DFT results

formula; space group; functional; formation enthalpy [eV per atom]; measured
VO2; #31; PBE+U; -2.44; VO2 (P21/c): formation enthalpy -716.1 kJ/mol (298 K)